DFT results

PBEsol run on ordered Si0.5Sn0.5 [P63mc] finished: median of the energy distribution of optical transitions = 2.998 eV, energy relative to the P3m1 phase = 0.89 meV atom⁻¹
PBEsol run on CdNiF6 [R-3], Zn_Cd, 1 in 4 (remark: doubtful: two programs disagree under PBEsol) finished: median of the energy distribution of optical transitions = 3.174 eV
mBJ run on Ni2In-type SrF2 [P63/mmc] finished: median of the energy distribution of optical transitions = 19.37 eV
rVV10 run on LiRhSe2 [P-3m1], neutral Ar interstitial, 36-atom cell finished: median of the energy distribution of optical transitions = 1.624 eV
mBEEF run on Al3BNP3 [Cm], +2% biaxial strain in the (010) plane, other dimensions held finished: median of the energy distribution of optical transitions = 5.414 eV
r²SCAN run on VTaNa2S4 [P-6m2] (remark: doubtful: the cell isn't fully relaxed) finished: median of the energy distribution of optical transitions = 2.743 eV
SOGGA run on Cu2ZnGeSe4 [I-4] finished: median of the energy distribution of optical transitions = 2.589 eV
r²SCAN run on MgRb2IBr3 [Immm], at 1.5 GPa finished: median of the energy distribution of optical transitions = 8.791 eV